Simulation summary

monoclinic Li3DyEr2Te6 (C2/m) by r2SCAN+rVV10 -> distance to the next valence band 0.00 eV
tetragonal LaMo2Si2C (P4/mmm) by r2SCAN meta-GGA -> calculated band gap 0.00 eV
MgZn2-type ThTc2 by r2SCAN meta-GGA -> width of hyperbolic range 0.00 eV, mean interband ε2 from 800 to 2500 nm 70
RbErS2(0001) with a GaAs(111)B overlayer by r2SCAN+rVV10 -> work of separation 0.605 J/m², shortest distance across 2.23 Å, interface dipole 4.88 eV
orthorhombic La2In2Ge (Cmcm) by r2SCAN meta-GGA -> magnetisation 0.033 T, spin polarisation at Fermi level 5 %
monoclinic ordered LiHgTe0.5Se0.5 (C2/m) by r2SCAN meta-GGA -> lowest optical phonon at the zone centre (negative if imaginary) 16.78 cm⁻¹
TaTe4 (P4/mcc), -0.8% uniaxial strain along [001] by DFT (PBEsol) -> lowest optical phonon at the zone centre (negative if imaginary) 52.67 cm⁻¹
ZrS3 (Cmcm), As on S's site, site 8g at 0.2 0.91 0.25 by r2SCAN+rVV10 with HSE06 band edges -> zero phonon line (hole capture at charge -1) 1.21 eV, relaxation energy (hole capture at charge -1) 0.21 eV, mean phonon energy (hole capture at charge -1) 30 meV, lower bound on the Huang Rhys factor (hole capture at charge -1) 7.0, classical barrier to nonradiative capture (hole capture at charge -1) 1.17 eV, emission peak if radiative (hole capture at charge -1) 1.00 eV
monoclinic KPb2Cl5 (potassium lead chloride) (P21/c) by LAK (remark: without LO-TO splitting) -> highest zone-center phonon frequency 214 cm-1
cubic Nb3Sb2Te5 (I-43m), N_Te defect, 12d site (0.25, 0.5, 0) by r2SCAN with HSE06 band edges (remark: further charges may be stable) -> transition level above valence band (0/-1) 0.81 eV, transition level below conduction band (0/-1) 0.44 eV
rhombohedral La2Pd6Al (R-3m) by r2SCAN meta-GGA (remark: metallic, and in good metals electrons carry most of the heat) -> bulk over shear modulus 3.10, longitudinal sound speed 4.26 km/s, transverse sound speed 2.03 km/s, mean sound speed 2.28 km/s, Debye temperature 254 K, minimum lattice thermal conductivity 0.65 W/(m K)
monoclinic Ca5Si2N6 (C2/c), hole-type charge carriers by r2SCAN + SOC -> Seebeck coefficient at 900 K (doping 1e+18 per cm³) 706 μV/K, Seebeck coefficient at 900 K (doping 1e+19 per cm³) 508 μV/K, Seebeck coefficient at 900 K (doping 1e+20 per cm³) 312 μV/K, Seebeck coefficient at 900 K (doping 1e+21 per cm³) 131 μV/K
hexagonal Nd3CuGeSe7 (P63) by HSE06 hybrid DFT (remark: 4f levels left out) -> calculated band gap 2.13 eV
cubic ThTc3C (Pm-3m) by r2SCAN+rVV10 -> formation energy -0.07 eV/atom
K2HgPo (Fm-3m) by HSE06 hybrid DFT -> calculated band gap 2.01 eV
monoclinic Mg2CdSc6In3 (C2/m) by SOGGA11 -> formation energy -0.35 eV/atom